Q: What does DFT (r2SCAN) give for ScMn2B4 (Immm)?
A: The volume of the conventional unit cell (Z = 2) is 128.5 Å³.